PBE predicts that L12 Al3Zr (space group Pm-3m) has a cell volume V (Z = 1) of 69.14 Å³ and a volume per atom of 17.29 Å³.
PET-OMAD-S (machine-learned potential) gives rhombohedral YLuAsBi (space group R3m) a unit cell volume (hexagonal axes) of 315.5 Å³ and a number of atoms in the cell of 12.
r²SCAN+rVV10 gives monoclinic C23H38N2O (space group C2) a unit cell volume of 994.6 Å³ and a number of formula units Z of 2.
r2SCAN gives tetragonal CrMgSr2O6 (space group I4/m) a volume of the unit cell of 229.6 Å³, a number of atoms in the cell of 20 and a volume per atom of 11.48 Å³.
r2SCAN gives orthorhombic Pt2YK (space group Pmmn) a conventional cell volume (8 atoms) of 202.3 Å³ and a volume per atom of 25.29 Å³.
SevenNet-0 (machine-learned potential) gives monoclinic Y4GeSe3 (space group P2/c) a conventional cell volume (16 atoms) of 393.7 Å³.
r²SCAN0 gives SrCd3O4 (space group Cmmm) a unit cell volume (Z = 2) of 218.6 Å³ and a volume per atom of 13.66 Å³.
HSE06 gives orthorhombic Al3RbSiSb2 (space group Ama2) a conventional cell volume (Z = 4) of 826.6 Å³.
r²SCAN+rVV10 predicts that tetragonal InZnLa6 (space group P4/mmm) has a unit cell volume (Z = 1) of 246.2 Å³.
BEEF-vdW gives K2SiO3 (space group P21/c) a volume of the conventional unit cell of 1274 Å³, a number of atoms in the cell of 72 and a volume per atom of 17.70 Å³.
r2SCAN predicts that tetragonal Tl2Pt (space group I4/mcm) has a cell volume V of 271.1 Å³ and a number of formula units Z of 4.
r2SCAN predicts that Y6CmO12 (space group R-3) has a unit-cell volume (hexagonal axes) of 796.9 Å³, a number of atoms in the cell of 57 and a volume per atom of 13.98 Å³.
optB86b-vdW predicts that hexagonal InS (space group P6_3/mmc) has a volume of the conventional unit cell of 213.0 Å³ and a number of formula units Z of 4.
HISS gives trigonal TaWTiC3 (space group P3m1) a unit cell volume of 61.65 Å³ and a number of atoms in the cell of 6.
r2SCAN predicts that orthorhombic OsMo2B2 (space group Pnnm) has a volume of the conventional unit cell (20 atoms) of 221.8 Å³ and a volume per atom of 11.09 Å³.
r2SCAN gives tetragonal Ru4CaB4 (space group P4_2/n) a cell volume of 221.8 Å³ and a number of formula units Z of 2.